r²SCAN predicts that Sr2In7 [P-3m1] has an energy above hull of 17 meV/atom, a cohesive energy of 2.69 eV/atom, a states at Fermi level of 0.43 per eV per atom, an unenhanced Sommerfeld coefficient of 9.09 mJ/(mol K²) and a density of 6.37 g/cm³. r²SCAN predicts that tetragonal ordered Ba0.75Sr0.25Mg [P4/mmm] has an energy above hull of 31 meV/atom, a cohesive energy of 1.89 eV/atom, a states at Fermi level of 0.78 per eV per atom, an unenhanced Sommerfeld coefficient of 3.66 mJ/(mol K²) and a density of 3.04 g/cm³. r²SCAN predicts that Pd8In2Al [Immm] has an energy above hull of 79 meV/atom, a cohesive energy of 4.26 eV/atom, a states at Fermi level of 0.29 per eV per atom, an unenhanced Sommerfeld coefficient of 7.6 mJ/(mol K²) and a density of 10.38 g/cm³. r²SCAN predicts that orthorhombic Mg3AgZn2 [Cmmm] has an energy above hull of 44 meV/atom, a cohesive energy of 1.94 eV/atom, a states at Fermi level of 0.27 per eV per atom, an unenhanced Sommerfeld coefficient of 3.90 mJ/(mol K²) and a density of 4.91 g/cm³. r²SCAN gives tetragonal Pd6CuSb [P4/mmm] an energy above hull of 50 meV/atom, a cohesive energy of 4.10 eV/atom, a states at Fermi level of 0.66 per eV per atom, an unenhanced Sommerfeld coefficient of 12.48 mJ/(mol K²), a density of 11.26 g/cm³ and a formation energy with spin-orbit coupling of -0.213 eV/atom. PBEsol+DMFT gives Pt5NiP [P4/mmm] an electronic heat capacity coefficient γ of 21.896 mJ/(mol K²). r²SCAN predicts that β-MoGe2 [I4/mmm] has an isochoric heat capacity (50 K) of 12.6 J/(mol K), an isochoric heat capacity (100 K) of 42.3 J/(mol K), an isochoric heat capacity (200 K) of 63.9 J/(mol K), an isochoric heat capacity (298 K) of 69.6 J/(mol K), an isochoric heat capacity (600 K) of 73.5 J/(mol K) and an isochoric heat capacity (1000 K) of 74.4 J/(mol K). r²SCAN gives orthorhombic TiNbB4 [Immm] an energy above hull of 0.0 meV/atom, a cohesive energy of 6.93 eV/atom, a states at Fermi level of 0.24 per eV per atom, an unenhanced Sommerfeld coefficient of 3.36 mJ/(mol K²) and a density of 5.73 g/cm³.